DFT-r2SCAN run on Mg2Rh5PtB2 [No. 127] finished: Drude plasma energy ħΩ_p = 4.22 eV, root-mean-square Fermi velocity = 3.54 ×10⁵ m/s, ρ_0 × λ = 11.1 ×10⁻¹⁶ Ω m², smallest principal plasma frequency = 2.64 eV, maximum plasma frequency = 6.30 eV, figure of merit ρλ along the optimal transport axis = 5.67 ×10⁻¹⁶ Ω m²
DFT-r2SCAN run on TiTaP [No. 62] finished: Drude plasma energy ħΩ_p = 3.06 eV, root-mean-square Fermi velocity = 3.41 ×10⁵ m/s, ρ_0 × λ = 19.3 ×10⁻¹⁶ Ω m², smallest principal plasma frequency = 2.71 eV, maximum plasma frequency = 3.24 eV, figure of merit ρλ along the optimal transport axis = 17.1 ×10⁻¹⁶ Ω m²
r2SCAN+rVV10 run on Cu3GaTe4 [No. 31] finished: Drude plasma energy ħΩ_p = 3.18 eV, root-mean-square Fermi velocity = 4.32 ×10⁵ m/s, ρ_0 × λ = 22.0 ×10⁻¹⁶ Ω m², smallest principal plasma frequency = 2.89 eV, maximum plasma frequency = 3.35 eV, figure of merit ρλ along the optimal transport axis = 19.7 ×10⁻¹⁶ Ω m²
DFT-r2SCAN run on CaPd2Sb2 [I4/mmm] finished: Drude plasma energy ħΩ_p = 5.15 eV, root-mean-square Fermi velocity = 8.15 ×10⁵ m/s, ρ_0 × λ = 15.4 ×10⁻¹⁶ Ω m², smallest principal plasma frequency = 4.59 eV, maximum plasma frequency = 6.12 eV, figure of merit ρλ along the optimal transport axis = 11.4 ×10⁻¹⁶ Ω m²
DFT-r2SCAN run on Ag7SeS2F2 [No. 44] finished: Drude plasma energy ħΩ_p = 1.67 eV, root-mean-square Fermi velocity = 2.77 ×10⁵ m/s, ρ_0 × λ = 55.0 ×10⁻¹⁶ Ω m², smallest principal plasma frequency = 0.80 eV, maximum plasma frequency = 2.63 eV, figure of merit ρλ along the optimal transport axis = 24.4 ×10⁻¹⁶ Ω m²
DFT-r2SCAN run on Sr2Ru2GeN [Immm] finished: Drude plasma energy ħΩ_p = 4.25 eV, root-mean-square Fermi velocity = 5.54 ×10⁵ m/s, ρ_0 × λ = 16.8 ×10⁻¹⁶ Ω m², smallest principal plasma frequency = 0.56 eV, maximum plasma frequency = 5.81 eV, figure of merit ρλ along the optimal transport axis = 9.46 ×10⁻¹⁶ Ω m²
DFT-r2SCAN run on Sc3CuN [No. 63] finished: Drude plasma energy ħΩ_p = 2.25 eV, root-mean-square Fermi velocity = 2.60 ×10⁵ m/s, ρ_0 × λ = 28.9 ×10⁻¹⁶ Ω m², smallest principal plasma frequency = 1.03 eV, maximum plasma frequency = 2.74 eV, figure of merit ρλ along the optimal transport axis = 20.0 ×10⁻¹⁶ Ω m²
DFT-r2SCAN run on Zr3N2 [No. 71] finished: Drude plasma energy ħΩ_p = 4.28 eV, root-mean-square Fermi velocity = 5.13 ×10⁵ m/s, ρ_0 × λ = 14.5 ×10⁻¹⁶ Ω m², smallest principal plasma frequency = 3.34 eV, maximum plasma frequency = 5.52 eV, figure of merit ρλ along the optimal transport axis = 9.27 ×10⁻¹⁶ Ω m²
r2SCAN+rVV10 run on BaGa2Bi2 [No. 139] finished: Drude plasma energy ħΩ_p = 5.40 eV, root-mean-square Fermi velocity = 10.4 ×10⁵ m/s, ρ_0 × λ = 18.5 ×10⁻¹⁶ Ω m², smallest principal plasma frequency = 1.03 eV, maximum plasma frequency = 6.58 eV, figure of merit ρλ along the optimal transport axis = 12.6 ×10⁻¹⁶ Ω m²
DFT-r2SCAN run on CrNi6Rh [No. 187] finished: Drude plasma energy ħΩ_p = 3.61 eV, root-mean-square Fermi velocity = 2.31 ×10⁵ m/s, ρ_0 × λ = 10.0 ×10⁻¹⁶ Ω m², smallest principal plasma frequency = 2.92 eV, maximum plasma frequency = 3.91 eV, figure of merit ρλ along the optimal transport axis = 9.16 ×10⁻¹⁶ Ω m²
DFT-r2SCAN run on Y5GeSi2 [No. 140] finished: Drude plasma energy ħΩ_p = 1.88 eV, root-mean-square Fermi velocity = 1.84 ×10⁵ m/s, ρ_0 × λ = 28.8 ×10⁻¹⁶ Ω m², smallest principal plasma frequency = 1.57 eV, maximum plasma frequency = 2.02 eV, figure of merit ρλ along the optimal transport axis = 25.1 ×10⁻¹⁶ Ω m²
DFT-r2SCAN run on Mg3Ga4Al [No. 51] finished: Drude plasma energy ħΩ_p = 7.77 eV, root-mean-square Fermi velocity = 10.9 ×10⁵ m/s, ρ_0 × λ = 9.44 ×10⁻¹⁶ Ω m², smallest principal plasma frequency = 7.43 eV, maximum plasma frequency = 8.18 eV, figure of merit ρλ along the optimal transport axis = 8.80 ×10⁻¹⁶ Ω m²
DFT-r2SCAN run on CaNiRuAs2 [No. 119] finished: Drude plasma energy ħΩ_p = 3.47 eV, root-mean-square Fermi velocity = 3.86 ×10⁵ m/s, ρ_0 × λ = 17.5 ×10⁻¹⁶ Ω m², smallest principal plasma frequency = 3.02 eV, maximum plasma frequency = 3.68 eV, figure of merit ρλ along the optimal transport axis = 15.4 ×10⁻¹⁶ Ω m²
DFT-r2SCAN run on CoRh4ZnGa2 [No. 123] finished: Drude plasma energy ħΩ_p = 4.32 eV, root-mean-square Fermi velocity = 5.43 ×10⁵ m/s, ρ_0 × λ = 18.4 ×10⁻¹⁶ Ω m², smallest principal plasma frequency = 4.10 eV, maximum plasma frequency = 4.42 eV, figure of merit ρλ along the optimal transport axis = 17.1 ×10⁻¹⁶ Ω m²
DFT-r2SCAN run on BaInSn4 [F-43m] finished: Drude plasma energy ħΩ_p = 3.55 eV, root-mean-square Fermi velocity = 5.52 ×10⁵ m/s, ρ_0 × λ = 24.8 ×10⁻¹⁶ Ω m²
DFT-r2SCAN run on Sc2HfTiAs4 [No. 10] finished: Drude plasma energy ħΩ_p = 2.41 eV, root-mean-square Fermi velocity = 3.61 ×10⁵ m/s, ρ_0 × λ = 34.6 ×10⁻¹⁶ Ω m², smallest principal plasma frequency = 1.51 eV, maximum plasma frequency = 3.10 eV, figure of merit ρλ along the optimal transport axis = 22.0 ×10⁻¹⁶ Ω m²